Compound & Symmetry & Method & Result \\
\hline
Nd3Ir & Pnma & DFT (r2SCAN) & Bader volume averaged over Nd sites 28.2 Å^3; Bader volume averaged over Ir sites 34.9 Å^3 \\
orthorhombic PdRhTe & Pnma & DFT (r2SCAN) & Bader volume averaged over Pd sites 17.8 Å^3; Bader volume averaged over Rh sites 16.4 Å^3; Bader volume averaged over Te sites 20.5 Å^3 \\
rhombohedral Y$_8$Sn$_3$Te$_4$Se & R$\bar{3}$m & r2SCAN+rVV10 & Bader volume averaged over Y sites 17.2 Å^3; Bader volume averaged over Sn sites 41.5 Å^3; Bader volume averaged over Te sites 41.7 Å^3; Bader volume averaged over Se sites 34.7 Å^3 \\
tetragonal TiNi$_4$Ga$_3$ & P4/mmm & DFT (r2SCAN) & Bader volume averaged over Ti sites 9.2 Å^3; Bader volume averaged over Ni sites 12.8 Å^3; Bader volume averaged over Ga sites 12.4 Å^3 \\